[r2SCAN shifted to the HSE06 gap] Hf2 Li2 Mn1 Se6 in C2/m, no. 12: RI (long-wavelength limit) = 2.76, ion-clamped dielectric constant = 7.61, n(589 nm) = 3.23, Δn (long-wavelength limit) = 0.319, birefringence at 589 nm = 0.742, lowest photon energy with direct absorption coefficient α_dir ≥ 1 μm⁻¹ = 2.00 eV
[r2SCAN+rVV10 shifted to the HSE06 gap] GdTbO2Br2 in P4mm: RI (long-wavelength limit) = 2.00, ion-clamped dielectric constant = 3.98, n(589 nm) = 2.03, Δn (long-wavelength limit) = 0.086, birefringence at 589 nm = 0.091, Abbe number V_d = 40
[r2SCAN shifted to the HSE06 gap] In2 O49 P12 Si2 Ti6 in R-3, no. 148: RI (long-wavelength limit) = 1.74, ion-clamped dielectric constant = 3.03, n(589 nm) = 1.78, Δn (long-wavelength limit) = 0.011, birefringence at 589 nm = 0.015, Abbe number V_d = 28
[r2SCAN shifted to the HSE06 gap] Cu2 Fe2 O5 S2 Sr3 in I4/mmm, no. 139: RI (long-wavelength limit) = 2.34, ion-clamped dielectric constant = 5.46, n(589 nm) = 2.48, Δn (long-wavelength limit) = 0.050, birefringence at 589 nm = 0.059, lowest photon energy with direct absorption coefficient α_dir ≥ 1 μm⁻¹ = 2.57 eV
[r2SCAN shifted to the HSE06 gap] Ba1 C2 N2 O2 in R-3c, no. 167: RI (long-wavelength limit) = 1.78, ion-clamped dielectric constant = 3.15, n(589 nm) = 1.81, Δn (long-wavelength limit) = 0.286, birefringence at 589 nm = 0.310, Abbe number V_d = 37
[r2SCAN shifted to the HSE06 gap] Cu1 Li1 Np1 S3 in Cmcm, no. 63: RI (long-wavelength limit) = 2.65, ion-clamped dielectric constant = 7.03, n(589 nm) = 3.29, Δn (long-wavelength limit) = 0.376, birefringence at 589 nm = 0.970, lowest photon energy with direct absorption coefficient α_dir ≥ 1 μm⁻¹ = 2.04 eV
[r2SCAN shifted to the HSE06 gap] F3 Pm1 in I4/mmm, no. 139: RI (long-wavelength limit) = 1.69, ion-clamped dielectric constant = 2.84, n(589 nm) = 1.70, Δn (long-wavelength limit) = 0.019, birefringence at 589 nm = 0.020, Abbe number V_d = 83
[r2SCAN+rVV10 shifted to the HSE06 gap] Ag2 Be1 Br4 in I-42m, no. 121: RI (long-wavelength limit) = 1.89, ion-clamped dielectric constant = 3.56, n(589 nm) = 1.93, Δn (long-wavelength limit) = 0.018, birefringence at 589 nm = 0.020, Abbe number V_d = 27